Computed values

r2SCAN, for the best-conducting or the mean polarisation run on ordered Mn2Ga0.5Al2.5 [C2/m] (remark: above a zero of ε1 at 2.15 eV that is too damped to count) finished: lowest plasmon energy ħω_p (highest-conductivity or averaged polarization) = 16.96 eV
DFT-r2SCAN run on YCu5O4 [P2/c] finished: volume = 13 A^3/atom